Computed values

| Formula | Space group | System | Theory | Remark | Result |
|---|---|---|---|---|---|
| VMoAlGe3 | C2 | - | DFT (r2SCAN) | the magnetic order is undecided | total magnetic moment per atom 0.20 μB/atom |
| zinc thiogallate | P4̄2m, #111 | Zn_Ga | hybrid DFT (HSE06) | further charges may be stable | E(0/-1) - E_VBM 0.43 eV; E_CBM - E(0/-1) 2.75 eV |